Computed values

Q: What does HSE06@PBE give for Al₃P₂Sb (space group Imm2) (at the lattice parameters of Al₃P₂As)?
A: The calculated Eg^dir is 1.051 eV.

Task: estimate the DFT-r2SCAN result for YAsSe (space group Pnma).
Answer: energy width of the hyperbolic regime 0.00 eV, C* 10, L* 72, a* -1, b* 10 and solar-weighted absorptance of a planar surface 56 %

Q: What does DFT-PBE give for CrO(OH) (chromium(III) oxyhydroxide) (space group P2₁3)?
A: The formation energy is -1.51 eV/atom.
Experimentally, Cr2O3(H2O) (phase not stated) has a formation enthalpy of -358 kcal/mol (298 K).

Q: What does rev-vdW-DF2 give for PdPtI4 (space group P21)?
A: The magnetic moment is 0.00 μ_B/atom.

Task: estimate the DFT-r2SCAN result for Sr₂LaNbO₆ (space group P2₁).
Answer: density 5.58 g/cc, energy relative to the most stable decomposition products 5 meV/atom and cohesive energy 6.40 eV/atom

Q: What does r²SCAN+U+rVV10 give for CdMn₂Br₆ (space group P3̄1m)?
A: The DOS effective mass of electrons mde is 0.42 mₑ, the minimum CB to CB+1 separation ΔE_min around the CBM is 0.47 eV, the effective electron mass mn* in the direction of lowest mass is 0.41 mₑ, the electron effective mass in the heaviest direction is 0.54 mₑ, the energy of the next band above the CBM at the same k-point, relative to the CBM is 0.59 eV and the hole DOS mass is 7.18 mₑ.

Task: estimate the DFT-r2SCAN result for CsIF (space group I4/mmm).
Answer: formation energy -1.90 eV/atom

Q: What does DFT-r2SCAN give for Ba3Ti3O8 (space group P-3m1)?
A: The formation energy is -3.19 eV/atom.